First-principles data

PBEsol, with HSE06's band energies gives CoAsS [P213] a momentum scattering time of holes of 82 fs, a hole mobility μh along the most favorable axis, calculated with full matrix elements of 360 cm² V⁻¹ s⁻¹, an abs(S) at nh = 10¹⁸ cm⁻³ (same model) of 490 μV/K, a HSE06 valence-band density-of-states mass of 1.55 mₑ, an electron weighted mobility μw (mobility × DOS mass^(3/2)) of 250 cm² V⁻¹ s⁻¹ and a weighted hole mobility μ(m*_DOS/me)^(3/2) of 690 cm² V⁻¹ s⁻¹.